## Cd₂SSe in P4/mmm
DFT (PBEsol) results
cell volume: 84.32 Å³
number of formula units Z: 1

## PbHfO₂ in R3m
DFT (PBEsol) results
cell volume (hexagonal axes): 217.3 Å³
number of formula units Z: 3

## MgLa₂FeS₆ in R3̄
MACE-MPA-0 (machine-learned potential) results
cell volume (hexagonal axes, 30 atoms): 611.5 Å³
volume per atom: 20.38 Å³

## LaRhAl₄Si₂ in P4/mmm
DFT-LDA results
cell volume (8 atoms): 140.2 Å³

## MnSb2 in P43212
r2SCAN+rVV10 results
cell volume: 336.7 Å³
number of formula units Z: 4

## LaNi2As2 in I4/mmm
DFT (PBEsol) results
cell volume: 167.3 Å³
number of formula units Z: 2

## Zn₂SeTe in P3m1
PET-OMat-S (machine-learned potential) results
cell volume: 106.4 Å³
number of formula units Z: 1

## Cs3OI in Pm-3m
r2SCAN meta-GGA results
cell volume: 204.3 Å³
number of atoms in the cell: 5

## Sb₃O₄F in P2₁/c
r2SCAN meta-GGA results
cell volume (Z = 4): 555.2 Å³

## Sr2Ag3AuSb4 in P-4m2
r2SCAN+rVV10 results
cell volume: 256.0 Å³
number of formula units Z: 1

## K₄Co₃F₁₂ in P4/mmm
r2SCAN+U results
cell volume (Z = 1): 265.6 Å³

## ScNiP in Pnma
r2SCAN meta-GGA results
cell volume: 166.4 Å³
number of formula units Z: 4
volume per atom: 13.87 Å³